[r²SCAN] Ba2NbO3N in Immm: G = 61.3 GPa, E = 157 GPa, Poisson ratio (ν) = 0.28, density = 6.27 g/cm^3, bulk modulus of elasticity = 118 GPa, universal anisotropy index (5G_V/GR + KV/KR − 6) = 0.71
[r²SCAN] alpha-titanium monoxide in C2/m: G = 122 GPa, E = 307 GPa
[r²SCAN] NTi2Zn in R-3m: G = 88.7 GPa, E = 223 GPa, Poisson ratio (ν) = 0.25, density = 5.63 g/cm^3, bulk modulus of elasticity = 151 GPa, universal anisotropy index (5G_V/GR + KV/KR − 6) = 1.4
[r²SCAN] AgCa3Mg5 in P-62m: G = 13.0 GPa, E = 34.2 GPa, Poisson ratio (ν) = 0.32, density = 2.31 g/cm^3, bulk modulus of elasticity = 31.9 GPa, universal anisotropy index (5G_V/GR + KV/KR − 6) = 3.5